Simulation summary

When antifluorite potassium sulfide is calculated with DFT-r2SCAN, the volume of the unit cell (Z = 4) is 406.8 Å³. When B2O3 (Cmcm) is calculated with r²SCAN+rVV10, the volume of the unit cell (Z = 4) is 189.8 Å³. We ran r²SCAN+rVV10 on CaGa2I6 (R-3) and found that its volume of the unit cell (hexagonal axes, 27 atoms) is 1089 Å³ and its volume per atom is 40.33 Å³. We ran HSE12s on Cu4AuSn (C2) and found that its volume of the unit cell (Z = 2) is 176.5 Å³. When CaY3Rh8 (R3m) is calculated with DFT-r2SCAN, the volume of the unit cell (hexagonal axes, Z = 3) is 632.2 Å³. We ran GFN1-xTB (tight binding) on SiGe3 (P-6m2) and found that its volume of the unit cell is 189.6 Å³ and its number of atoms in the cell is 8. We ran r²SCAN+U on Ca4FeO5 (R-3m) and found that its volume of the unit cell (hexagonal axes) is 387.9 Å³ and its number of formula units Z is 3. We ran r²SCAN+rVV10 on In2Sn2Te3 (R-3m) and found that its volume of the unit cell (hexagonal axes, Z = 3) is 669.3 Å³. When AgBi5Te2 (R3m) is calculated with r²SCAN+rVV10, the volume of the unit cell (hexagonal axes) is 822.7 Å³ and the number of formula units Z is 3. When RbAlPH (P6_3mc) is calculated with DFT-r2SCAN, the volume of the unit cell (Z = 2) is 174.0 Å³. We ran DFT-PBEsol on Al8As7Sb (I-42m) and found that its volume of the unit cell is 757.0 Å³ and its number of atoms in the cell is 32. When Hf3Cu2Ag (Fd-3m) is calculated with DFT-r2SCAN, the volume of the unit cell is 1692 Å³, the number of atoms in the cell is 96 and the volume per atom is 17.63 Å³.